r2SCAN meta-GGA predicts that KLaSiSe4 (P2_1, No. 4) has a cell volume V of 417.3 Å³ and a number of atoms in the cell of 14.

rev-vdW-DF2 gives Hf2Si3C4Ge (R3m, No. 160) a unit-cell volume (hexagonal axes) of 410.1 Å³, a number of formula units Z of 3 and a volume per atom of 13.67 Å³.